Simulation summary

Q: What does r2SCAN+rVV10 and r2SCAN give for Ga2Mg3Se6 (#146)?
A: The mean polar LO phonon energy is 32 meV.

Task: estimate the r2SCAN shifted to the HSE06 gap result for AlLuO3 (#140).
Answer: n⊥c (λ = 589 nm) 1.95 and refractive index along the c axis at 589 nm 2.03
When AlLuO3 (Pnma) is measured, the refractive index is 1.94 (298 K, Ce-activated).